{"compound": "orthorhombic O6 Te1 U1(110) surface", "space_group": "Cmcm", "method": "HSE06, with the vacuum from r2SCAN+rVV10", "surface ionisation energy by HSE06 [eV]": 7.16, "surface electron affinity by HSE06 at the most stable face [eV]": 3.77}
{"compound": "rhombohedral Cs1 Fr2 Te2", "space_group": "R-3m", "method": "the RPA on the volume (on PBEsol's orbitals)", "volume by the RPA [Å³ per atom]": 52.38}
{"compound": "tetragonal Ag1 Al2 Cu1", "space_group": "P4/mmm", "method": "DFT-PBE", "volume [Å³ per atom]": 15.3}
{"compound": "rutile WO2", "space_group": "P42/mnm", "method": "DFT-PBE", "energy of formation [eV per atom]": -1.85, "expt.": "WO2 (P21/c): formation enthalpy -587 kJ/mol"}
{"compound": "cubic Au2 S1", "space_group": "Pn-3m", "system": "-1% biaxial strain parallel to (001)", "method": "DFT-PBEsol", "energy relative to the unstrained cell [meV/atom]": 0.217, "mean in-plane stress, positive in tension [GPa]": -0.140}
{"compound": "cubic K5 Na3 O4", "space_group": "P-43m", "method": "DFT-PBEsol", "volume [Å³ per atom]": 18.9}
{"compound": "hexagonal Cs1 In9 Ir2", "space_group": "P6/mmm", "method": "DFT-r2SCAN", "resistivity at 300 K [μΩ cm]": 24.7}
{"compound": "InGaSTe", "space_group": "Pmn21", "system": "(100) surface, 4.1 Å film", "method": "DFT-PBEsol", "surface electron affinity [eV]": 4.84}
{"compound": "hexagonal As2 Ca1 Li4", "space_group": "P63/mmc", "method": "DFT-r2SCAN", "net moment [μB per atom]": 0.00}
{"compound": "CuGaS2 grown at 900 °C (anion share 1, Cu share 1) with Li at a doping level of 10^17.2 cm⁻³", "method": "VASP (PBEsol with hybrid band edges)", "remark": "a lower limit", "log10 of the solubility per cm³": 21.50}
{"compound": "CsMn4As3", "space_group": "P4/mmm", "method": "DFT-r2SCAN", "calculated least direct gap [eV]": 0.67}
{"compound": "tetragonal Cl1 Lu1 S1", "space_group": "P42/mmc", "method": "r2SCAN+rVV10", "energy of formation [eV per atom]": -2.46}